Simulation summary

crystal	space group	case	theory	remark	result
rhombohedral Zn7Ag2La3	R-3m	-	r²SCAN	-	volume per atom 20.1 Å³/atom
monoclinic ZnNaKP2O7	P2_1/c	-	r²SCAN	-	vibrational free energy at 50 K 82 meV per atom; vibrational free energy at 100 K 80 meV per atom; vibrational free energy at 200 K 69 meV per atom; vibrational free energy at 298 K 51 meV per atom; vibrational free energy at 600 K -36 meV per atom; vibrational free energy at 1000 K -205 meV per atom
Cu2AgZn3	P4/mmm	-	r²SCAN	-	bulk modulus K 124 GPa
rhombohedral MgSrSbI	R-3m	-	r2SCAN+rVV10	-	G 13.1 GPa; Young's modulus 32.9 GPa; Poisson's ratio ν 0.26; ρ 4.20 g/cm³; bulk modulus B 21.1 GPa; elastic anisotropy (universal index) 0.76
rhombohedral AlLiK2H6	R-3m	-	r²SCAN	-	average on-site force constant of K 41 N/m; average on-site force constant of Li 46 N/m; average on-site force constant of Al 235 N/m; average on-site force constant of H 60 N/m
monoclinic Pd5B2(201)/tetragonal Zr3GeO8(103) interface	-	-	r2SCAN+rVV10	this method failed a lab check: work of separation	work of interfacial separation 2.15 J/m2
tetragonal Ni2PtMnW2	P4mm	biaxial ε∥ = -0.8%, (100) plane	SOGGA	-	magnetization M 0.00 μB/atom
MnRhPtAl	I-4m2	-	r²SCAN	-	minimum manganese–platinum bond distance d_min 2.64 Å; minimum manganese–rhodium bond distance d_min 2.64 Å; minimum rhodium–aluminum bond distance d_min 2.64 Å
cubic Cr4GaAgS8	F-43m	-	r²SCAN	-	average spin moment per Cr atom including induced moments 3 μ_B
cubic FeCaSrBaO6	F-43m	-	PBEsol+DMFT	-	maximum PM-phase persistent d-shell moment 2.649 μ_B; largest unscreened (instantaneous) d-shell local moment 2.958 μ_B
Al4P2AsSb	Amm2	-	PET-OMAD-S (machine-learned potential)	-	wavenumber of the lowest-lying optical phonon at the Brillouin zone centre (negative if imaginary) 55.68 cm-1
orthorhombic Sr3O6P	Cmc2_1	-	HSE06	-	highest O on-site moment magnitude within atom-centered spheres 0.47 μ_B
KTbGeS4	P21	-	r²SCAN	-	ρ 3.69 g/cm³; energy relative to competing phases -23 meV per atom
CCl3F3Si	C2/m	-	optB88-vdW	-	wavenumber of the lowest-lying optical phonon at the Brillouin zone centre (negative if imaginary) 31.82 cm-1
FeCo2Pt9	P4/mmm	-	r²SCAN	-	Fe 3d projected DOS at the Fermi level (states/eV per Fe atom) 0.53; Co 3d projected DOS at the Fermi level (states/eV per Co atom) 0.50; Pt 5d projected DOS at the Fermi level (states/eV per Pt atom) 0.69
tetragonal AuBa7Sb2O2	I4/mmm	-	r2SCAN+rVV10	-	Bader partial charge averaged over Ba sites 1.26 e; Bader partial charge averaged over Au sites -2.06 e; Bader partial charge averaged over Sb sites -1.90 e; Bader partial charge averaged over O sites -1.48 e
hexagonal MnNb3Se6	P6_322	-	r²SCAN	doubtful: the average over energy may be far from the value at the Fermi level itself, and can even change the other way	spin polarisation of the electronic states near the Fermi level 40.40 %
ZrAuAg2	I4/mmm	-	PET-OMat-S (machine-learned potential)	-	formation energy from the elements -0.18 eV/atom
La3Cu2Zn	Cmmm	-	r²SCAN	-	perceptual lightness L* 80; CIELAB a* -3; CIELAB b* 2; C*ab 4
1T-PtS2	P-3m1	-	r2SCAN + SOC	The undoped crystal's own electrons and holes change the coefficient by 10 μV/K or more up to 10¹⁸ per cm³ at 600 K and up to 10¹⁹ at 900 K, and the second set's often at heavier doping and lower temperature too. Those values, of which some even have their sign reversed, hang on the gap, and on giving electrons and holes the same relaxation time. r2SCAN usually makes a gap too narrow. HSE06 gives these bands a gap of 1.30 eV	undoped electrical conductivity over relaxation time along the a axis at 600 K 0.0069 ×10¹⁸ per Ω m s; undoped electrical conductivity over relaxation time along the a axis at 900 K 0.21 ×10¹⁸ per Ω m s; intrinsic σ/τ along c at 600 K 0.0063 ×10¹⁸ per Ω m s; intrinsic σ/τ along c at 900 K 0.18 ×10¹⁸ per Ω m s
hexagonal Ga3Cu2Sr	P6/mmm	-	GGA-PBEsol	-	ρλ perpendicular to the c-axis 12.97 10⁻¹⁶ Ω m²; ρ0λ along c 13.23 10⁻¹⁶ Ω m²; Poisson's ratio from the Hill-averaged bulk and shear moduli 0.240; polycrystalline longitudinal sound velocity 4.655 km/s; aggregate shear-wave velocity VS 2.723 km/s; elastic Debye temperature θD 348.2 K
rhombohedral Al3Ca2Ge	R-3m	-	r2SCAN+rVV10	-	magnetization M 0.00 μB/atom
BaAg2SnSe2S2	C2	-	r2SCAN + SOC	-	valence-band spin-splitting energy 0.00 meV; spin splitting ΔCB 0.00 meV; conduction band spin splitting parameter αc 0.17 eV Å
ZrB12/SiGe(100) interface	-	-	r2SCAN with HSE06 band edges	this method failed its lab check	Schottky barrier height for electrons 0.56 eV; Schottky barrier height for holes 0.47 eV